We ran DFT (r2SCAN) on Cs2Y2S3Te (P3m1) and found that its static dielectric constant is 11.9. We ran r2SCAN and r2SCAN+rVV10 on Ca3Se2S (P-3m1, No. 164) and found that its static dielectric constant is 10.7. When the gold lanthanum oxide AuLaO2 (R-3m, No. 166) (at the lattice parameters of AgLaO2) is calculated with DFT-PBEsol, the static dielectric constant is 13.1. We ran DFT (r2SCAN) on the lanthanum aluminum indium oxide La2AlInO6 (R-3, No. 148) and found that its static dielectric constant is 30.8. When the lithium thallium sulfide LiTlS (P3m1, No. 156) (strained +3.38% in shear between [0001] and [1-100]) is calculated with DFT-PBEsol, the static dielectric constant is 15.4. When half-Heusler TbNiSb is calculated with DFT (r2SCAN), the static dielectric constant is 19.9. When BaY6Si3B6O24F2 (P3m1, No. 156) is calculated with DFT (r2SCAN), the static dielectric constant is 10.3. We ran r2SCAN and r2SCAN+rVV10 on GeP2S6 (R3) and found that its static dielectric constant is 12.1.